Simulation summary

Compound & Space group & Functional & avg. NN distance at the Te site (3 neighbors) [angstrom] \\
\hline
SnNbTe4 & No. 12 & r2SCAN+D3(BJ) & 2.896 \\